Computed values

diamond cubic Si
functional: r2SCAN meta-GGA
unit cell volume (8 atoms): 161.0 Å³
volume per atom: 20.13 Å³